DFT results

r2SCAN run on Er2SiO4Se [#57], absolute temperature 600 K finished: lattice thermal conductivity = 1.6 W/(m K), isotopically pure lattice thermal conductivity = 1.6 W/(m K), lattice thermal conductivity in 100 nm grains = 1.4 W/(m K), lattice thermal diffusivity = 0.58 mm²/s, isochoric heat capacity = 2.77 MJ/(m³ K), heat capacity weighted anharmonic linewidth percent of frequency = 3.8
r2SCAN+rVV10 run on massicot (PbO), absolute temperature 300 K finished: lattice thermal conductivity = 4.0 W/(m K), isotopically pure lattice thermal conductivity = 4.0 W/(m K), lattice thermal conductivity in 100 nm grains = 3.0 W/(m K), lattice thermal diffusivity = 2.1 mm²/s, isochoric heat capacity = 1.91 MJ/(m³ K), heat capacity weighted anharmonic linewidth percent of frequency = 3.9 [experiment: PbO (phase not stated): thermal conductivity = 2.77 W/(m K) (ceramic, 310.9 K, bulk density 7.98 g/cm3)]